DFT results

formula; space group; case; method; WF [eV]
orthorhombic Y3MgRuIr2Zn2 (011) surface; #38; terminated by a half-occupied layer of Mg, with Ir beneath; r2SCAN; 3.61
NbPt8; I4/mmm; (001) surface, 3.9 Å film; HSE06; 5.43
tetragonal ScAsS (101) surface; #129; -; r²SCAN+rVV10; 5.20
tetragonal Mg4AgCu (100) surface; #97; thickness t = 16.2 Å; r²SCAN+rVV10; 3.60
6R-CaSi2 (10-17) surface; #166; -; r2SCAN; 3.71
orthorhombic TiGeSi (001) surface; #63; TiGeSi-terminated, with TiGeSi beneath; r2SCAN; 4.50
CuAu-type NiPt (101) surface; -; -; r2SCAN; 4.99
orthorhombic PdAg2 (001) surface; #62; thickness t = 18.1 Å; LDA; 5.04
Zr6Sb2N; C2/m; (101) surface; r2SCAN; 3.64
TiV2; P63/mmc; (10-10) surface, 4.3 Å film; PBEsol; 4.04
rhombohedral Y2Hf2N3 (01-15) surface; #166; -; r²SCAN+rVV10; 2.83
tetragonal ScPt5Al2 (114) surface; #139; -; r2SCAN; 4.92